Computed values

monoclinic PtGa2O5 in C2/m, monoclinic by r2SCAN, at 300 K with vibrations => r2SCAN volume at 300 K including vibrational effects 12.30 Å3/atom
hexagonal BaSr2Y6O12 in P-6, hexagonal by r2SCAN, at 300 K with vibrations => r2SCAN volume at 300 K including vibrational effects 15.19 Å3/atom
hexagonal BaSn3O4 in P-62c, hexagonal by r2SCAN, at 300 K with vibrations => r2SCAN volume at 300 K including vibrational effects 19.84 Å3/atom